{"formula": "LaYIrZn", "sg": "F-43m", "xc": "r2SCAN", "intensity reflection coefficient at 450 nm [%]": 50, "intensity reflection coefficient at 550 nm [%]": 39, "intensity reflection coefficient at 633 nm [%]": 39, "intensity reflection coefficient at 650 nm [%]": 40}
{"formula": "ordered Hf0.5Zr0.5O2", "sg": "Pc, monoclinic", "case": "(Sr_Hf + V_O) complex, an ordered alloy", "xc": "HSE06", "remark": "the host may rearrange around Sr_Hf–v_O(+2)", "metastable ε(+/2+) − Ev [eV]": 1.01, "metastable Ec − ε(+/2+) [eV]": 4.57}
{"formula": "TiCuSi2", "sg": "I4/mmm", "xc": "r2SCAN", "mean ε2 over 800–2500 nm (interband only, no Drude term)": 32}
{"formula": "GaIn2Se3", "sg": "C2/m, monoclinic", "xc": "LDA", "ΔEf [eV per atom]": -0.48}
{"formula": "NiPtSi", "sg": "P42/mmc, tetragonal", "xc": "MACE-MPA-0 (machine-learned potential)", "elastic tensor component C44 [GPa]": 53.62, "ν (Hill average)": 0.365, "longitudinal acoustic velocity (polycrystalline average) [km s⁻¹]": 4.716, "isotropic aggregate VS [km s⁻¹]": 2.176, "Debye characteristic temperature from elastic data [K]": 301.1}
{"formula": "Ag5PS4Br2", "sg": "Amm2, orthorhombic", "xc": "HSE06", "calculated smallest valence-to-conduction band separation at the same k-point [eV]": 2.74, "calculated band gap including spin-orbit coupling [eV]": 2.43}
{"formula": "InSn2SbSe5", "sg": "Cmc21", "xc": "r²SCAN+rVV10", "ΔE_hull [meV per atom]": 39, "crystal binding energy relative to isolated atoms [eV per atom]": 3.32, "density [g/cm^3]": 5.85, "energy of formation including the spin-orbit interaction [eV per atom]": -0.439}
{"formula": "Hf5P4", "sg": "I4/m", "xc": "BEEF-vdW", "average volume per atom [Å³ per atom]": 21.0}
{"formula": "ordered ZnGe0.5Si0.5P2", "sg": "I-4, tetragonal", "case": "As_Si defect", "xc": "r²SCAN with HSE06 band edges", "PL band width W(300 K) for hole capture by the 0 state [eV]": 0.25}
{"formula": "chalcopyrite copper indium sulfide", "sg": "I-42d, tetragonal", "case": "+2% uniaxial strain along [100]", "experiment": "unstrained CuInS2 (chalcopyrite, I-42d): refractive index = 2.6", "xc": "PBEsol", "R(589 nm) [%]": 29.55, "refractive index at 589 nm": 2.949, "extinction coefficient k at 589 nm": 1.072, "refractive index at 193 nm": 2.125, "extinction coefficient k at 193 nm": 1.823}
{"formula": "Pd3SbO8", "sg": "R-3m, rhombohedral", "xc": "r2SCAN", "interband ε2 at 3 eV": 7.8, "interband ε2 at 5 eV": 6.2}
{"formula": "GePTe3", "sg": "R-3, rhombohedral", "case": "+1.5% biaxial strain in the (0001) plane", "xc": "rVV10", "εzz (z normal to the (0001) plane) [%]": -1.648}